[HSEsol] triclinic magnesium cadmium zinc telluride (Mg3Cd8ZnTe12) (#1): cell volume = 795.8 Å³, number of formula units Z = 1, volume per atom = 33.16 Å³
[r2SCAN meta-GGA] hexagonal C2 Ge1 Sn1 Ti4 (#187): cell volume = 112.7 Å³, number of atoms in the cell = 8
[DFT (PBE)] tetragonal Hf-Pt-In compound Hf2Pt2In (#127): cell volume (Z = 2) = 195.4 Å³
[r2SCAN+rVV10] Ba2ZrSe4 (I4/mmm): cell volume (Z = 2) = 437.4 Å³, volume per atom = 31.24 Å³
[SG4] tetragonal Sc-Zn-Ga compound Sc2ZnGa (#123): cell volume (Z = 1) = 72.51 Å³, volume per atom = 18.13 Å³
[PET-OMAD-S (machine-learned potential)] trigonal Y-Pd-In compound Y3PdIn2 (#164): cell volume = 144.2 Å³, number of atoms in the cell = 6
[MACE-MPA-0 (machine-learned potential)] MgZn2Te3 (P3m1): cell volume = 188.6 Å³, number of atoms in the cell = 6
[PET-MAD-S 1.6 (machine-learned potential)] trigonal C1 Nb1 Si1 Sn1 (#156): cell volume = 147.3 Å³, number of formula units Z = 2